largely disordered ReTl gate on a-ZrO2, with 7 interfacial O atoms per nm² by r²SCAN (remark: a learned potential made the glass) → work function of the separated electrode 4.366 eV
LaMgCu2 in R-3m by r²SCAN → real part of the relative permittivity at 633 nm -6.3, ε_2 at 633 nm 16